First-principles data

| Compound | Symmetry | Case | Theory | Electron work function [eV] |
|---|---|---|---|---|
| LaY3As4 | Cmmm | (201) surface, ending in LaY3As4 over LaY3As4 | r2SCAN+rVV10 | 3.92 |